Simulation summary

Formula & Space group & Method & Unit cell volume [Å³] & Number of atoms in the cell \\
\hline
KNaSe & F-43m & DFT (r2SCAN) & 389.2 & 12 \\